DFT results

According to r²SCAN, with a core hole, Ba8Fe7GaSi4O28 (space group P1) has an average O 1s binding energy (core-hole method) of 529.02 eV and a largest O 1s core-level shift between any two sites of 2.10 eV. According to r²SCAN and r²SCAN+rVV10, Sr14Sn3As12 (strontium tin arsenide) (space group R3) has a low-frequency dielectric constant of 19.9. According to r²SCAN shifted to the HSE06 gap, SrGdF5 (strontium gadolinium fluoride) (space group C2/c) has a refractive index extrapolated to infinite wavelength of 1.51, an electronic part of the relative permittivity (ε_el) of 2.29, a refractive index at 589 nm of 1.52, a static electronic birefringence of 0.020, an optical birefringence at 589 nm of 0.020 and an Abbe value of 120. According to r2SCAN, intermetallic IrIn2Ga (space group I41/amd) has a modulus of the gallium nuclear quadrupole coupling e²Qq/h of 113 MHz and a frequency of the uppermost Ga NQR line of 56.6 MHz.